Computed values

Within r2SCAN+rVV10, Br2O2Pb (C2/m) is found to have an electron mass (at 3° from [10−1]) of 16 m_e, an electron mass (along b) of 19 m_e and an electron mass (at 6° from [101]) of 44 m_e.